Simulation summary

We ran DFT-LDA on a Li-on-Hf substitution in HfCo2Si2 (I4/mmm, tetragonal) (on 1 of 5 sublattice sites) (remark: doubtful: it includes the strain energy of another functional's geometry) and found that its substitution energy is 2.1 eV.
When SrNi4As2 (R-3m) is calculated with DFT (r2SCAN), the unscreened plasma energy of free electrons is 3.81 eV, the least unscreened plasma energy over polarisations is 1.18 eV, the lowest plasmon is 15.42 eV, the plasmonic quality −ε1/ε2 at 633 nm is 0.30, the sunlight absorbed by an opaque piece is 44 % and the daylight through a 10 nm film is 38 %.
When CrZnF6 (R-3, rhombohedral) is calculated with r²SCAN + spin-orbit coupling, the spin magnetisation is 0.24 T.
We ran DFT (r2SCAN) on Ir3ZrSc2 (P4/mmm, tetragonal) and found that its mean Bader basin volume (Sc) is 9.6 Å³, its mean Bader basin volume (Zr) is 12.3 Å³ and its mean Bader basin volume (Ir) is 23.6 Å³.
When ZnCoRbH6 (P312, trigonal) is calculated with r²SCAN shifted to the HSE06 gap, the refractive index at 589 nm (across c) is 1.97 and the refractive index at 589 nm (along c) is 1.79.
When FeCa2O3Cl (100) (P4/nmm, tetragonal) (FeCa2O3Cl termination above FeCa2O3Cl) is calculated with r²SCAN+U, the outer atoms move out from slab middle (Fe) is -0.08 Å and the outer atoms move out from slab middle (Cl) is 0.12 Å.
When PtY8Sb3Te4 (R-3m, rhombohedral) is calculated with r²SCAN+rVV10, the electrons per atom (filled shells, Sb 5p) is 3.9, the band centre from the Fermi level (filled shells, Sb 5p) is -2.80 eV, the electrons per atom (filled shells, Te 5s) is 1.7, the band centre from the Fermi level (filled shells, Te 5s) is -12.32 eV, the electrons per atom (filled shells, Te 5p) is 4.6 and the band centre from the Fermi level (filled shells, Te 5p) is -3.94 eV.
We ran hybrid DFT (HSE06) on Rb2TeS4 (P21/c, monoclinic) and found that its net magnetic moment is 0.0 μB/atom.